Calculated properties

SrPbSSe (R3m, #160) / HSE / unit-cell volume (hexagonal axes, 12 atoms) 344.5 Å³